Q: What does DFT-r2SCAN give for the yttrium scandium oxide Y7ScO12 [C2/c]?
A: The G is 67.3 GPa, the Young modulus is 176 GPa, the ν is 0.31, the mass per unit volume is 4.91 g/cc, the K is 151 GPa and the AU is 0.09.

Q: What does DFT-r2SCAN give for the zirconium manganese aluminum silicide Zr3MnAl3Si2 [P-62m]?
A: The G is 77.8 GPa, the Young modulus is 194 GPa, the ν is 0.25, the mass per unit volume is 5.11 g/cc, the K is 127 GPa and the AU is 0.36.

Q: What does DFT-r2SCAN give for the Ho-Ni-Al compound Ho2Ni2Al [Immm]?
A: The G is 39.9 GPa, the Young modulus is 106 GPa, the ν is 0.32, the mass per unit volume is 8.66 g/cc, the K is 99.9 GPa and the AU is 0.60.

Q: What does r2SCAN+U give for CrO12Sr4TiV2 [Cmmm]?
A: The G is 115 GPa and the Young modulus is 285 GPa.

Task: estimate the r2SCAN+U result for the potassium ruthenium molybdenum oxide KRu3Mo2O14 [R-3m].
Answer: G 33 GPa and Young modulus 78 GPa

Q: What does DFT-r2SCAN give for the erbium palladium silicide ErPd3Si2 [Imma]?
A: The G is 59 GPa and the Young modulus is 158 GPa.

Q: What does DFT-r2SCAN give for the Mg-Ni-Sn compound Mg2Ni3Sn [P63/mmc]?
A: The G is 53.0 GPa, the Young modulus is 138 GPa, the ν is 0.30, the mass per unit volume is 6.40 g/cc, the K is 117 GPa and the AU is 0.40.

Q: What does DFT-r2SCAN give for SrFeOS [P21/m]?
A: The G is 31.6 GPa, the Young modulus is 83.1 GPa, the ν is 0.32, the mass per unit volume is 4.44 g/cc, the K is 71.5 GPa and the AU is 3.4.

Q: What does DFT-r2SCAN give for the Mn-Fe-Al compound Mn2Fe3Al3 [Immm]?
A: The G is 47 GPa and the Young modulus is 126 GPa.

Q: What does DFT-r2SCAN give for the Ca-Y-Mg-Au compound CaYMg2Au4 [P4/mmm]?
A: The G is 15.2 GPa, the Young modulus is 42.8 GPa, the ν is 0.41, the mass per unit volume is 9.71 g/cc, the K is 76.1 GPa and the AU is 0.31.

Q: What does DFT-r2SCAN give for the La-Ni-Cu-Sn compound LaNiCuSn2 [P4/nmm]?
A: The G is 36.2 GPa, the Young modulus is 96.2 GPa, the ν is 0.33, the mass per unit volume is 7.96 g/cc and the K is 94.0 GPa.

Task: estimate the DFT-r2SCAN result for the Sc-Ir-Ga compound Sc3IrGa5 [P-62m].
Answer: G 70.5 GPa, Young modulus 174 GPa, ν 0.24, mass per unit volume 7.18 g/cc, K 110 GPa and AU 0.17

Task: estimate the r2SCAN+rVV10 result for C12H8CdN2O4S [P-421m].
Answer: G 10.8 GPa, Young modulus 29.4 GPa, ν 0.37, mass per unit volume 1.92 g/cc, K 30.8 GPa and AU 6.8

Task: estimate the DFT-r2SCAN result for MnRh6Cu [P4/mmm].
Answer: G 107 GPa, Young modulus 278 GPa, ν 0.30, mass per unit volume 11.3 g/cc, K 230 GPa and AU 0.61

Q: What does DFT-r2SCAN give for the Sr-Rh-Pd-Sn compound Sr2Rh3PdSn4 [P-4m2]?
A: The G is 17.1 GPa, the Young modulus is 48.3 GPa, the ν is 0.42, the mass per unit volume is 7.85 g/cc and the K is 94.8 GPa.

Task: estimate the r2SCAN+U result for Ce3NbO6Cl3 [P63/m].
Answer: G 52.2 GPa, Young modulus 134 GPa, ν 0.28, mass per unit volume 5.90 g/cc, K 99.9 GPa and AU 0.32